At the r2SCAN+rVV10 level, Si29Te31Se40 glass (at.%) (remark: a learned potential made the glass; this method failed its lab check; its conductivities tend to be low) shows a thermal conductivity (Allen-Feldman, 300 K) of 0.122 W/mK and a heat diffusivity at room temperature of 0.112 mm²/s.

At the r2SCAN+rVV10 level, (Al2O3)0.279(HfO2)0.529(La2O3)0.191 glass (remark: a learned potential made the glass; this method failed its lab check; its conductivities tend to be low) shows a thermal conductivity (Allen-Feldman, 300 K) of 0.759 W/mK and a heat diffusivity at room temperature of 0.327 mm²/s.

According to r2SCAN+rVV10, (SiO2)0.844(Al2O3)0.087(Na2O)0.069 glass (remark: a learned potential made the glass; the cells have voids; this method failed its lab check; its conductivities tend to be low) has a thermal conductivity (Allen-Feldman, 300 K) of 0.890 W/mK and a heat diffusivity at room temperature of 0.519 mm²/s.

According to r2SCAN+rVV10, (Al2O3)0.308(SnO2)0.462(In2O3)0.154(Ga2O3)0.077 glass (remark: a learned potential made the glass; this method failed its lab check; its conductivities tend to be low) has a thermal conductivity (Allen-Feldman, 300 K) of 0.879 W/mK and a heat diffusivity at room temperature of 0.352 mm²/s.

According to r2SCAN+rVV10, (In2O3)0.368(Ga2O3)0.342(ZnO)0.291 glass (remark: a learned potential made the glass; this method failed its lab check; its conductivities tend to be low) has a thermal conductivity (Allen-Feldman, 300 K) of 0.763 W/mK and a heat diffusivity at room temperature of 0.300 mm²/s.

According to r2SCAN+rVV10, amorphous Hf57Al23Mg20 oxide (remark: a learned potential made the glass; this method failed its lab check; its conductivities tend to be low) has a thermal conductivity (Allen-Feldman, 300 K) of 0.864 W/mK and a heat diffusivity at room temperature of 0.338 mm²/s.

According to r2SCAN+rVV10, (SiO2)0.765(Al2O3)0.16(Li2O)0.074 glass (remark: a learned potential made the glass; this method failed its lab check; its conductivities tend to be low) has a thermal conductivity (Allen-Feldman, 300 K) of 1.02 W/mK and a heat diffusivity at room temperature of 0.535 mm²/s.

At the r2SCAN+rVV10 level, (Ta2O5)0.724(SiO2)0.276 glass (remark: a learned potential made the glass; this method failed its lab check; its conductivities tend to be low) shows a thermal conductivity (Allen-Feldman, 300 K) of 0.620 W/mK and a heat diffusivity at room temperature of 0.307 mm²/s.

According to r2SCAN+rVV10, Si0.61Al0.39O1.182N0.415 glass (remark: a learned potential made the glass; this method failed its lab check; its conductivities tend to be low) has a thermal conductivity (Allen-Feldman, 300 K) of 1.17 W/mK and a heat diffusivity at room temperature of 0.561 mm²/s.